DFT results

amorphous nickel-magnesium-silicon (69 at.% Ni, 12 at.% Mg and 19 at.% Si) / r2SCAN (remark: a learned potential made the glass) / density: 6.971 g/cm³ / mean coordination: 12.07 / mean bond length: 2.531 Å / formation energy: -0.267 eV/atom
Ag₄Ni₂O₇Te (C2, no. 5) / r2SCAN+U / density: 6.79 g/cm³ / energy above competing phases: 72 meV/atom / states at Fermi level: 0.02 per eV per atom
ScSi₂ (Cmcm, no. 63) / r2SCAN / density: 3.327 g/cm³ / mean distance to the nearest neighbour: 2.571 Å / lattice constant a: 3.740 Å / lattice constant b: 14.71 Å / lattice constant c: 3.669 Å / mean distance from the Sc site to its 10 nearest neighbours: 2.818 Å
Sc6Fe2Pb (Immm) / PBEsol / density: 5.44 g/cm³ / energy above competing phases: -8 meV/atom / states at Fermi level: 0.87 per eV per atom
ordered Sn₀.₈₇₅Ge₀.₁₂₅O₂ (Immm, no. 71) / r2SCAN / density: 6.82 g/cm³ / energy above competing phases: 19 meV/atom / cohesive energy: 4.81 eV/atom
NiRuW (Amm2, no. 38) / r2SCAN / density: 14.36 g/cm³ / energy above competing phases: 9 meV/atom / cohesive energy: 6.35 eV/atom / states at Fermi level: 0.57 per eV per atom
GaMo₃O₆ (P1̄, no. 2) / r2SCAN / density: 5.38 g/cm³ / energy above competing phases: 79 meV/atom / cohesive energy: 5.55 eV/atom
F₄MnTl (C2/c, no. 15) / r2SCAN+U / density: 6.14 g/cm³ / energy above competing phases: -30 meV/atom
Ho₆Mn₂₃ (Fm3̄m, no. 225) / r2SCAN / density: 7.35 g/cm³ / energy above competing phases: -35 meV/atom / states at Fermi level: 0.43 per eV per atom
amorphous arsenic-antimony-tellurium (17 at.% As, 35 at.% Sb and 48 at.% Te) / r2SCAN+rVV10 (remark: a learned potential made the glass) / density: 5.801 g/cm³ / Young's modulus: 23.112 GPa / mean coordination: 2.707 / mean bond length: 2.818 Å / formation energy: 0.045 eV/atom
amorphous arsenic-tellurium (29 at.% As and 71 at.% Te) / r2SCAN+rVV10 (remark: a learned potential made the glass) / density: 5.486 g/cm³ / mean coordination: 2.40 / mean bond length: 2.703 Å / formation energy: 0.119 eV/atom
Bi₂Ti₃ (R3̄m, no. 166) / r2SCAN / density: 8.65 g/cm³ / energy above competing phases: 20 meV/atom / cohesive energy: 3.96 eV/atom / states at Fermi level: 0.52 per eV per atom
YZn3GaBi4 (Pm) / r2SCAN+rVV10 / density: 8.58 g/cm³ / energy above competing phases: 76 meV/atom / cohesive energy: 2.72 eV/atom / states at Fermi level: 0.26 per eV per atom
amorphous Al54B25Si16Sr5 oxide / r2SCAN+rVV10 (remark: a learned potential made the glass) / density: 2.75 g/cm³
Bi₃C₂Sc₇ (Cmmm, no. 65) / r2SCAN / density: 6.57 g/cm³
Fe6Co2MnNi (I4mm), I4mm order with 57% unlike pairs / PBEsol / density: 8.599 g/cm³ / mean distance to the nearest neighbour: 2.413 Å / lattice constant a: 3.916 Å / lattice constant c: 28.54 Å
AlGeLa₃ (Pmc2₁, no. 26) / r2SCAN / density: 5.69 g/cm³ / energy above competing phases: 45 meV/atom / cohesive energy: 4.46 eV/atom / states at Fermi level: 0.38 per eV per atom
BaPtZn (P6₃/mmc, no. 194) / r2SCAN / density: 8.45 g/cm³ / energy above competing phases: -41 meV/atom / cohesive energy: 3.80 eV/atom / states at Fermi level: 0.39 per eV per atom
K7O2I3 (Cmmm) / r2SCAN+rVV10 / density: 3.06 g/cm³
Ag₂LiS₃SbSe (P2₁/c, no. 14) / r2SCAN / density: 4.41 g/cm³ / energy above competing phases: 45 meV/atom / cohesive energy: 3.07 eV/atom
Bi₃Hf₂Sb₃ (Cm, no. 8) / r2SCAN / density: 10.59 g/cm³ / mean distance to the nearest neighbour: 2.997 Å / lattice constant a: 10.63 Å / lattice constant b: 4.060 Å / lattice constant c: 9.807 Å / β of the conventional cell: 90.37 °
amorphous Nb₁₀.₄Ba₂.₉Te₁₉.₂O₆₇.₄ / r2SCAN+rVV10 (remark: a learned potential made the glass) / density: 5.10 g/cm³
AgBiO₃ (C2/m, no. 12) / r2SCAN / density: 7.921 g/cm³ / mean distance to the nearest neighbour: 2.161 Å / lattice constant a: 5.718 Å / lattice constant b: 9.784 Å / lattice constant c: 6.096 Å / β of the conventional cell: 116.2 °; vs experiment: AgBiO3 (ilmenite-type, R-3): density 8.18 g/cm³ (296 K, from unit cell, neutron powder diffraction)
amorphous Si₂₄.₂Mg₁₇.₅O₄₃.₁N₁₅.₂ / r2SCAN+rVV10 (remark: a learned potential made the glass) / density: 2.81 g/cm³